* BaIrGe (P4/nmm): r2SCAN meta-GGA B_0 31 GPa
* LiCr₂Mo₃O₁₂ (P1̄): r2SCAN+U B_0 76 GPa
* SrPbTeO₆ (P312): r2SCAN meta-GGA B_0 91 GPa
* Zr₂Ta₃Ga₄ (P2₁/c): r2SCAN meta-GGA B_0 161 GPa
* Mo2Co3NiSi6 (Pm): MACE-MPA-0 (machine-learned potential) B_0 185 GPa
* Yb₂(C₃H₂O₆)₃·6H₂O (R32): r2SCAN+rVV10 B_0 43 GPa
* Ti4Ir7Si6 (Im-3m): r2SCAN meta-GGA B_0 236 GPa
* Bi₂Sn₂Te₅ (P3̄m1): r2SCAN+rVV10 B_0 30 GPa
* ZrCuIn (P6₃/mmc): PET-OMAD-S (machine-learned potential) B_0 111 GPa
* BaIrIn (C2/m): r2SCAN meta-GGA B_0 43 GPa
* Rb₂FeF₄ (I4/mmm): r2SCAN+U B_0 43 GPa
* Ca₅Si₂Sb (I4/mcm): r2SCAN meta-GGA B_0 44 GPa